{"compound": "Cd₂Ti₂B₃", "space_group": "P3̄m1, #164", "method": "r2SCAN+rVV10", "cell volume V [Å³]": 174.4, "number of formula units Z": 2, "volume per atom [Å³]": 12.46}
{"compound": "antifluorite Li₂O", "method": "DFT (PBEsol)", "cell volume [Å³]": 96.43, "number of formula units Z": 4}
{"compound": "AlAsO4", "space_group": "I41md", "method": "r2SCAN meta-GGA", "volume of the unit cell (24 atoms) [Å³]": 215.0}
{"compound": "ZnCa₃O₄", "space_group": "P4/mmm, #123", "method": "r2SCANh", "unit cell volume (Z = 1) [Å³]": 102.2}